Computed values

Q: What does r2SCAN with HSE06 band edges give for Bi vacancy in CaBiO3 [P21/c] (site 2a at 0 0 0, in equilibrium with the phases into which the crystal would decompose) (remark: further charges may be stable; The perfect crystal gains by a distortion that a defect or a carrier set off in another calculation, so it is probably unstable at 0 K, and these numbers are for the undistorted form)?
A: The E_form (E_F at midgap) is 1.08 eV.

Q: What does r2SCAN+rVV10 give for monoclinic C12H7Br2N [P21]?
A: The EFG V_zz (N) is -7.84 ×10²¹ V/m², the asymmetry parameter of the electric field gradient at N is 0.11, the magnitude of C_Q(N) is 3.88 MHz and the highest-frequency N NQR line is 3.01 MHz.

Task: estimate the r2SCAN+rVV10 result for rhombohedral Cd3Cl8Ge [R-3m].
Answer: ab-plane hole mass 2.7 m₀ and hole effective mass along [001] 3.3 m₀

Q: What does DFT-r2SCAN give for orthorhombic KO6Te2Y [Pnma]?
A: The hole effective mass along a is 0.99 m₀, the hole effective mass along [001] is 2.3 m₀ and the hole eff. mass (b direction) is 4.7 m₀.

Task: estimate the r2SCAN+rVV10 result for Ba2US6 [P42/nmc].
Answer: size of the spin moment per uranium atom with spin-orbit interaction included 1.76 μB and total spin moment (SOC included) 1.90 μB per formula unit

Q: What does r2SCAN+rVV10 give for 38.4SnO2·18.5Ga2O3·18.5In2O3·24.7ZnO glass (remark: a learned potential made the glass)?
A: The mass density ρ_m is 6.22 g cm⁻³.

Task: estimate the DFT-HSE06 result for the (0 1 0) surface plane of monoclinic Al5As2Sb3 [Cm] (8.4 Å slab).
Answer: surface ionization potential 5.5 eV

Q: What does PBEsol+U give for double perovskite CeIrO6Sr2?
A: The band center of the strongest IR absorption is 530 cm^-1, the infrared intensity I_IR of the strongest IR-active phonon is 2020 km/mol, the sum of IR intensities is 10969 km/mol and the maximum polar-mode LO frequency ω_LO is 638 cm^-1.

Q: What does DFT-HSE06 give for Ag_{i} diffusion in germania (rutile, singly positive) (remark: this method missed its lab check)?
A: The ΔE_m ([0 0 1] direction) is 0.17 eV.

Q: What does r2SCAN+rVV10 give for rhombohedral cesium strontium hydride Cs4SrH6 [R-3c]?
A: The ΔE_hull is 34 meV per atom, the cohesion energy is 2.11 eV atom⁻¹ and the crystallographic density D_x is 3.46 g cm⁻³.

Task: estimate the MACE-MPA-0 (machine-learned potential) result for cubic zinc lead oxide Zn2PbO4 [Fd-3m].
Answer: lowest optical phonon frequency at Γ (imaginary shown as negative) 94.64 cm^-1

Task: estimate the DFT-r2SCAN result for Sr2Si5N8 [Pmn21] (remark: signs depend on the cell's orientation).
Answer: ionic Pockels tensor component r23^ion 0.53 pm/V, ionic Pockels tensor component r13^ion 0.16 pm/V, ionic Pockels tensor component r33^ion -0.48 pm/V, ionic Pockels tensor component r42^ion 0.10 pm/V and ionic Pockels tensor component r51^ion -0.47 pm/V

Task: estimate the r2SCAN+rVV10 result for tetragonal AsMn3Po2 [I4/mmm].
Answer: largest atomic magnetic moment 4.27 μB, spontaneous magnetization 0.00 T and energy of the lowest non-ferromagnetic order relative to the ferromagnetic state -321 meV per magnetic atom

Task: estimate the DFT-r2SCAN result for CaGaGe3 [P21/m].
Answer: absorption cross section per unit volume of a small sphere in water from 400 to 700 nm 9.4 μm²/μm³ and absorption cross section per unit volume of a small sphere in water from 700 to 1350 nm 4.8 μm²/μm³

Q: What does r2SCAN shifted to the HSE06 gap give for triclinic HLi4O15P5 [P-1]?
A: The refractive index n (λ → ∞) is 1.59, the high-frequency dielectric constant is 2.52, the index of refraction at 589 nm is 1.60, the long-wavelength birefringence is 0.024, the birefringence at 589 nm is 0.025 and the Abbe no. is 87.

Task: estimate the r2SCAN+rVV10 result for monoclinic rubidium thallium cadmium oxide RbTlCdO2 [C2/m].
Answer: heat of formation -1.1 eV atom⁻¹

Q: What does DFT-r2SCAN give for monoclinic lithium calcium plutonium oxide Li2Ca3PuO6 [C2/m]?
A: The atomic volume is 13 Å^3/atom.

Q: What does r2SCAN+U give for FrV(SO4)2 [P-3]?
A: The average net Bader charge per Fr atom is 0.95 e, the average net Bader charge per V atom is 2.09 e, the average net Bader charge per S atom is 4.11 e and the average net Bader charge per O atom is -1.41 e.

Task: estimate the DFT-r2SCAN result for orthorhombic GeHf2O12Ti3 [Cmm2].
Answer: shear modulus μ 117 GPa and Young's modulus E 300 GPa

Task: estimate the DFT-r2SCAN result for cubic perovskite potassium trifluorozincate.
Answer: heat of formation -2.8 eV atom⁻¹

Q: What does DFT-r2SCAN give for tetragonal zirconium tin oxide Zr3SnO8 [I-42m]?
A: The maximum polar-mode LO frequency ω_LO is 746 cm^-1.

Q: What does DFT-r2SCAN give for orthorhombic Cr5Ir6Ga intermetallic [Immm]?
A: The ω_p is 3.10 eV, the Fermi-surface rms average of v_F is 2.39 ×10⁵ m/s, the ρλ is 13.4 ×10⁻¹⁶ Ω m², the plasma frequency along the direction where it is lowest is 2.35 eV, the ω_p,max is 3.55 eV and the resistivity scaling figure of merit ρλ for the best axis is 10.4 ×10⁻¹⁶ Ω m².

Task: estimate the PBEsol+DMFT result for Ca2NiAuIn4 [Amm2].
Answer: largest screened d-shell local moment in the paramagnetic phase 0.039 μB, maximum instantaneous local moment of a d shell 0.946 μB and m*/m_band 1.067

Q: What does r2SCAN shifted to the HSE06 gap give for hexagonal Ba(NO2)2·H2O [P65]?
A: The refractive index n (λ → ∞) is 1.62, the high-frequency dielectric constant is 2.64, the index of refraction at 589 nm is 1.65, the long-wavelength birefringence is 0.127, the birefringence at 589 nm is 0.140 and the Abbe no. is 40.

Q: What does r2SCAN+rVV10 give for orthorhombic AmBrI [Pnma]?
A: The spontaneous magnetization is 0.87 T.

Q: What does r2SCAN+rVV10 give for orthorhombic copper hafnium tin sulfide CuHfSnS3 [Pmma]?
A: The worst-axis ρ_0λ is 159 ×10⁻¹⁶ Ω m².

Task: estimate the MS0 result for tetragonal sodium aluminum fluoride Na2AlF5 [P4/mmm].
Answer: heat of formation -3.2 eV atom⁻¹

Task: estimate the DFT-HSE06 result for Sc on Ba's site in BaAgScS3 [Pnma] (remark: further charges may be stable).
Answer: (+/0) level relative to the valence band maximum 1.78 eV and (+/0) level's depth below the conduction band minimum 0.10 eV

Task: estimate the DFT-r2SCAN result for Mn5Ni [Pmmm].
Answer: crystallographic density D_x 8.789 g cm⁻³, mean NN distance 2.290 Å, a-axis length 2.418 Å, b lattice parameter 3.872 Å, lattice parameter c 6.727 Å and avg. NN distance at the Ni site (14 neighbors) 2.535 Å

Q: What does DFT-r2SCAN give for triclinic lanthanum yttrium oxide La3Y13O24 [P1] (remark: signs depend on the cell's orientation)?
A: The r32 is 0.23 pm/V, the r13 is -0.20 pm/V, the r21 is 0.17 pm/V, the r62 is 0.15 pm/V, the r31 is 0.15 pm/V and the r11 is -0.15 pm/V.

Q: What does DFT-r2SCAN give for tetragonal neodymium ruthenium boride NdRu4B4 [I41/acd]?
A: The heat of formation is -0.5 eV atom⁻¹.

Q: What does DFT-r2SCAN give for MoNi3Pt3 [P63/m]?
A: The EFG V_zz (Mo) is 1.67 ×10²¹ V/m², the asymmetry parameter of the electric field gradient at Mo is 0.00, the magnitude of C_Q(Mo) is 0.888 MHz, the highest-frequency Mo NQR line is 0.266 MHz and the asymmetry parameter of the electric field gradient at Ni is 1.